Computed values

Formula & Space group & Method & Result \\
\hline
LiAl3As2Te2 & P-4m2 & r2SCAN meta-GGA & cell volume 208.6 Å³; number of atoms in the cell 8; volume per atom 26.08 Å³ \\
CaYHf$_{2}$N$_{4}$ & R$\bar{3}$m & r2SCAN meta-GGA & volume of the unit cell (hexagonal axes) 309.4 Å³; number of atoms in the cell 24 \\